{"compound": "La5BiAs4", "space_group": "I4/mmm, No. 139", "method": "r²SCAN+rVV10", "average volume per atom [Å³ per atom]": 30.8}
{"compound": "Ag3SnTe3", "space_group": "R-3, No. 148", "method": "r²SCAN+rVV10", "average volume per atom [Å³ per atom]": 26.9}
{"compound": "AgCuPd2F8", "space_group": "P-1, No. 2", "method": "r2SCAN", "average volume per atom [Å³ per atom]": 13.3}
{"compound": "MgScGa6", "space_group": "P4/mmm", "method": "PBEsol", "average volume per atom [Å³ per atom]": 17.1}